First-principles data

When the (110) surface of LiAgAl2Se4 (I-4) is calculated with r2SCAN meta-GGA, the surface energy is 0.5 J/m².
When the (010) surface of MgCd5Te6 (Cm) (13.7 Å film) is calculated with r2SCAN meta-GGA, the surface energy is 0.3 J/m².
When the (10-10) facet of InPd2Ti (P63/mmc) (slab thickness = 11.4 Å) is calculated with DFT-LDA (remark: doubtful: it includes the strain energy of another functional's geometry), the surface energy is 2.1 J/m².
When the (10-12) facet of Cu2NaTe2 (P-3m1) is calculated with r2SCAN+rVV10, the surface energy is 0.5 J/m².
When the (001) surface of CuV4O11 (Cm) is calculated with r2SCAN+U+rVV10 (remark: may be polar), the surface energy is 0.7 J/m².
We ran DFT-LDA on the (001) facet of SnIn (Pmmn) (slab thickness = 6.7 Å) (remark: doubtful: it includes the strain energy of another functional's geometry) and found that its surface energy is 0.4 J/m².
When the (100) facet of Ta2BaO6 (Pbam) (O termination above O and O) is calculated with r2SCAN meta-GGA, the surface energy is 0.9 J/m².
When the (11-20) facet of Cr6LaS8 (R-3) (S termination above CrS) is calculated with r2SCAN meta-GGA, the surface energy is 0.5 J/m².
When the (112) surface of Ba2AgTeO6 (I4/m) (ending in O over O and O) is calculated with r2SCAN meta-GGA, the surface energy is 0.8 J/m².
We ran r2SCAN meta-GGA on the (001) facet of ZrHf3O (P-1) and found that its surface energy is 1.9 J/m².
When the (120) surface of CdIn2GeN4 (Pmn21) is calculated with r2SCAN meta-GGA, the surface energy is 1.5 J/m².
We ran HISS on the (010) facet of CuLa2Si2 (C2/m) (slab thickness = 4.2 Å) (remark: doubtful: it includes the strain energy of another functional's geometry) and found that its surface energy is 1.2 J/m².
When the (10-10) surface of V4GaC3 (P63/mmc) is calculated with r2SCAN meta-GGA, the surface energy is 2.0 J/m².
We ran r2SCAN meta-GGA on the (111) facet of In5Th3 (Cmcm) (Th termination above Th and 3 In) and found that its surface energy is 1.1 J/m².
We ran r2SCAN meta-GGA on the (102) facet of CuSc3Si2 (Pnma) and found that its surface energy is 1.5 J/m².
When the (11-22) facet of SbTe2 (P-3m1) is calculated with r2SCAN+rVV10 (remark: perhaps lowered by a distortion), the surface energy is 0.3 J/m².